Calculated properties

Formula & Symmetry & Theory & Result \\
\hline
monoclinic caustic soda & P21/m, No. 11 & GGA-PBEsol & volume of the unit cell (6 atoms) 62.84 Å³ \\
cubic MgCd2TeO6 & Fm-3m, No. 225 & LAK & volume of the unit cell 474.5 Å³; number of atoms in the cell 40 \\
Au8Cd3 & C2/m & AM05 & unit cell volume 389.5 Å³; number of formula units Z 2; volume per atom 17.70 Å³ \\
SrTaNb2O6 & Amm2 & PET-MAD-S 1.6 (machine-learned potential) & cell volume (20 atoms) 254.2 Å³; volume per atom 12.71 Å³ \\
cubic plumbic oxide (PbO2) & Fm-3m, No. 225 & GGA-PBEsol & unit cell volume (12 atoms) 151.5 Å³ \\
wurtzite SiGe & - & GGA-PBEsol & unit cell volume 85.67 Å³; number of formula units Z 2 \\
LaTi4Pd2 & P-3m1 & r²SCAN & cell volume 275.4 Å³; number of atoms in the cell 14 \\
monoclinic La4Fe5Ru & C2/m, No. 12 & r²SCAN & unit cell volume (20 atoms) 427.6 Å³ \\